| formula | symmetry | theory | result |
|---|---|---|---|
| In5P3As2 | C2 | r2SCAN | unit cell volume 536.1 Å³; number of atoms in the cell 20; volume per atom 26.81 Å³ |
| Pb3HgTe4 | P4/mmm | PBEsol | cell volume (8 atoms) 253.8 Å³ |
| Hf6MoWCo4 | I4/mmm | HSE06 | unit cell volume (24 atoms) 395.0 Å³ |
| Ag2SiTe3 | Imm2 | r2SCAN+rVV10 | cell volume 359.3 Å³; number of formula units Z 2; volume per atom 29.94 Å³ |
| ScTaAl2 | I4/mmm | r2SCAN | volume of the unit cell 140.1 Å³; number of atoms in the cell 8 |
| La4O4IBr3 | I4mm | rev-vdW-DF2 | unit cell volume 544.5 Å³; number of formula units Z 2 |
| Cs5CuSb2 | R-3m | HSE06 | unit-cell volume (hexagonal axes, Z = 3) 1093 Å³; volume per atom 45.53 Å³ |
| A15 V3Si | Pm-3n | revTPSS | unit-cell volume (8 atoms) 101.3 Å³ |
| Ge2SeS | Pmc2_1 | r2SCAN+D4 | volume of the conventional unit cell 181.0 Å³; number of formula units Z 2 |
| TaRh3Co3Al | Amm2 | r2SCAN | unit cell volume (16 atoms) 205.2 Å³ |
| alpha-NaVO3 | C2/c | optB86b-vdW | cell volume 558.4 Å³; number of atoms in the cell 40; volume per atom 13.96 Å³ |
| CdTe | P6422 | r2SCAN+rVV10 | cell volume 184.9 Å³; number of atoms in the cell 6 |
| AuNiSnBi | P3m1 | PBE | cell volume 88.31 Å³; number of atoms in the cell 4; volume per atom 22.08 Å³ |
| Au2BiAlO4 | P-3m1 | PBEsol | volume of the conventional unit cell (8 atoms) 109.6 Å³ |
| In2BSb3 | P-3m1 | PBEsol | volume of the unit cell (6 atoms) 140.8 Å³; volume per atom 23.46 Å³ |
| Zr3PdNiCuAl3 | P-6 | HSE06 | volume of the conventional unit cell 150.0 Å³; number of atoms in the cell 9; volume per atom 16.66 Å³ |
| K2ScGaBr6 | R-3 | r2SCAN+rVV10 | unit cell volume (hexagonal axes, 30 atoms) 979.2 Å³ |
| Rb2CdO2 | I4/mmm | PBEsol+D3 | volume of the unit cell 226.9 Å³; number of formula units Z 2 |
| Nb2Sn2Te5SSe2 | Cm | r2SCAN+rVV10 | unit-cell volume (24 atoms) 688.8 Å³ |
| delafossite CuScO2 | R-3m | PBEsol | volume of the unit cell (hexagonal axes) 151.3 Å³; number of atoms in the cell 12; volume per atom 12.61 Å³ |
| C9H11O3N | P1 | r2SCAN+rVV10 | volume of the conventional unit cell 212.6 Å³; number of atoms in the cell 24; volume per atom 8.860 Å³ |
| Ca2PdAl3 | R-3m | r2SCAN | volume of the conventional unit cell (hexagonal axes) 361.3 Å³; number of formula units Z 3 |
| CsPt2Al | I-42d | r2SCAN | volume of the conventional unit cell 437.3 Å³; number of formula units Z 4 |
| Mn5Mo2 | I4/mmm | PET-OMat-S (machine-learned potential) | unit cell volume (Z = 2) 177.7 Å³ |